Calculations on Pr₂Zr₃O₈Br₂ (Pbcn, #60) with DFT (r2SCAN) (remark: 4f moments left out) yield a total spin moment of 0.00 μB/formula unit.
With DFT (r2SCAN), we obtain for Zn₂Ge₃O₈ (P3̄, #147) a total spin moment of 0.00 μB/formula unit.
Calculations on Li₂PdF₅ (Cmcm, #63) with DFT (r2SCAN) yield a total spin moment of 0.00 μB/formula unit.
Calculations on beta-VTeO₄ (P2₁/c, #14) with r2SCAN+U (remark: the magnetic order is undecided) yield a total spin moment of 1.00 μB/formula unit.
With r2SCAN+U, we obtain for Fe₂AlVO₆ (P1, #1) (remark: the magnetic order is undecided) a total spin moment of 0.00 μB/formula unit.
Calculations on ScSi (Pm3̄m, #221) with DFT (r2SCAN) yield a total spin moment of 0.00 μB/formula unit.
With r2SCAN+rVV10, we obtain for Ba3PI3 (Pm-3m) a total spin moment of 0.00 μB/formula unit.
With DFT (r2SCAN), we obtain for In₅Ge₃ (P4̄m2, #115) a total spin moment of 0.00 μB/formula unit.